Calculated properties

monoclinic Fr₃SbTe₃ (space group C2/c); r²SCAN+D4; conventional cell volume (56 atoms): 2748 Å³; volume per atom: 49.07 Å³
SrMgCu2P2 (space group C2/m); r2SCAN; volume of the conventional unit cell (12 atoms): 212.2 Å³
PtBeSi (space group P4/nmm); r2SCAN; volume of the unit cell (Z = 2): 85.80 Å³; volume per atom: 14.30 Å³
Ta3Zr2N5 (space group R-3m); PBE; conventional cell volume (hexagonal axes): 338.1 Å³; number of atoms in the cell: 30; volume per atom: 11.27 Å³
trigonal InGa₂AsSb₂ (space group P3m1); PBEsol; volume of the conventional unit cell: 171.0 Å³; number of formula units Z: 1
trigonal TiZrSeTe₃ (space group P3m1); LDA; cell volume: 153.5 Å³; number of formula units Z: 1
tetragonal K₄SnPb₃Br₁₂ (space group I4/m); r2SCAN; unit cell volume (Z = 2): 1521 Å³
orthorhombic PbSi₃Ge₄ (space group Amm2); SevenNet-0 (machine-learned potential); unit cell volume: 393.5 Å³; number of formula units Z: 2
Cd6S2Se3Te (space group P3m1); r²SCAN+rVV10; unit cell volume (Z = 1): 338.4 Å³
Co3O4 (space group Fd-3m); PBE; unit-cell volume: 530.3 Å³; number of formula units Z: 8; volume per atom: 9.469 Å³
hexagonal FePtNi₆ (space group P-6m2); PET-OMat-S (machine-learned potential); conventional cell volume: 92.89 Å³; number of atoms in the cell: 8
tetragonal Mo5Si3 (space group I4/mcm); PBE; cell volume V (Z = 4): 461.1 Å³; volume per atom: 14.41 Å³
antifluorite Mg₂Pb; LDA; cell volume V: 312.4 Å³; number of formula units Z: 4
inverse spinel MgGa₂O₄ (space group Imma); r2SCAN; cell volume V (Z = 4): 282.5 Å³; volume per atom: 10.09 Å³
rhombohedral NaBiSe₂ (space group R-3m); PBE; unit cell volume (hexagonal axes): 331.5 Å³; number of formula units Z: 3
orthorhombic LuHgOS (space group Cmme); SevenNet-0 (machine-learned potential); cell volume: 297.6 Å³; number of formula units Z: 4
B1 CeAs; r²SCAN+rVV10; unit cell volume (8 atoms): 221.9 Å³
trigonal BaGaPbH (space group P3m1); HSE06; cell volume (Z = 1): 100.8 Å³
stannite Cu₂ZnSiTe₄ (space group I-42m); r²SCAN+rVV10; cell volume V: 418.9 Å³; number of formula units Z: 2; volume per atom: 26.18 Å³
tetragonal In₂TeSe₄ (space group I4/m); r²SCAN+rVV10; unit cell volume (14 atoms): 400.3 Å³
cubic perovskite KCdF₃; r2SCAN; unit cell volume (5 atoms): 84.35 Å³
NiAs-type IrSn (space group P6₃/mmc); SOGGA; conventional cell volume (4 atoms): 76.10 Å³
anti-Ruddlesden–Popper Ca₄As₂O; PBEsol; volume of the unit cell (Z = 2): 309.1 Å³
orthorhombic U₂TiC₂ (space group Cmce); r2SCAN; conventional cell volume (Z = 4): 273.2 Å³
tetragonal HgCdSe₂ (space group P-4m2); r2SCAN; cell volume: 116.8 Å³; number of formula units Z: 1; volume per atom: 29.19 Å³
Cs2MgF4 (space group I4/mmm); r2SCAN; unit cell volume (Z = 2): 257.5 Å³
tetragonal MnFeNi (space group I4mm); PBEsol (remark: doubtful); volume of the conventional unit cell: 62.72 Å³; number of atoms in the cell: 6
monoclinic TaTiNi₁₀ (space group C2/m); SOGGA; unit cell volume (Z = 2): 266.3 Å³
hexagonal Pa₂NiSbP (space group P6₃/mmc); r2SCAN; conventional cell volume: 212.0 Å³; number of atoms in the cell: 10
BaAg2GeS4 (space group I-42m); r2SCAN; unit cell volume (Z = 2): 379.2 Å³
rhombohedral Cs₂TiCl₃Br₃ (space group R3m); PET-OMat-S (machine-learned potential); unit cell volume (hexagonal axes, 27 atoms): 960.9 Å³
hexagonal BaZnBO₃F (space group P-6); r2SCAN; cell volume V (7 atoms): 95.26 Å³; volume per atom: 13.61 Å³